Simulation summary

formula & symmetry & method & result \\
\hline
Pd2CuAg5 & Pbam & r²SCAN & 4d orbital population per Pd atom (occupied states) 9.6; E_F-referenced center of mass of the occupied Pd 4d partial DOS -2.14 eV; 3d orbital population per Cu atom (occupied states) 9.8; E_F-referenced center of mass of the occupied Cu 3d partial DOS -2.09 eV; 4d orbital population per Ag atom (occupied states) 9.9; E_F-referenced center of mass of the occupied Ag 4d partial DOS -4.56 eV \\
ScPSe4 & C2/m & r2SCAN+rVV10 & Sc-projected mean phonon frequency 207 cm^-1; P-projected mean phonon frequency 363 cm^-1; Se-projected mean phonon frequency 139 cm^-1 \\
tetragonal NdOsSi3 & I4mm, No. 107 & r²SCAN & ε″ (interband, 3 eV) 15; ε″ (interband, 5 eV) 11 \\
hexagonal Sc2Ni3Ru & P63/mmc, No. 194 & r²SCAN & ε″ (interband, 0.5 eV) 77; ε″ (interband, 0.75 eV) 70; ε″ (interband, 1 eV) 46; ε″ (interband, 1.25 eV) 35; ε″ (interband, 1.5 eV) 32; ε″ (interband, 2 eV) 29 \\